Simulation summary

compound	symmetry	functional	spectral position of the reflectivity minimum [nm]	reflectance at the local minimum of the reflection spectrum [%]
Mg3Rh3In2	Pmmm, orthorhombic	r²SCAN	400	38
Ca2Au3As	Fmmm, orthorhombic	r²SCAN	410	36
Y2Al3Ge2	C2/m, monoclinic	r²SCAN	740	56
MgMn2C	P63/mmc	r²SCAN	410	39